Computed values

Task: estimate the Boltzmann equation in the hybrid HSE06 result for Sc3MoO6 in R-3 (remark: without scattering by spins).
Answer: ratio of κL along the most conductive direction to that along the least conductive at room temperature (Boltzmann transport, HSE06) 1.03, lattice thermal conductivity along the least conductive direction at room temperature (BTE, HSE06) 11.84 W/m-K and directionally averaged HSE06 κL at room temperature 12.0 W/m-K

Q: What does Boltzmann equation in the hybrid HSE06 give for MnPd5S in P4/mmm (remark: without scattering by electrons or spins, k-mesh untested; metallic, and in good metals electrons carry most of the heat; the lattice part leaves out scattering by electrons, so may be too high)?
A: The ratio of κL along the most conductive direction to that along the least conductive at room temperature (Boltzmann transport, HSE06) is 2.68, the lattice thermal conductivity along the least conductive direction at room temperature (BTE, HSE06) is 1.71 W/m-K and the directionally averaged HSE06 κL at room temperature is 3.64 W/m-K.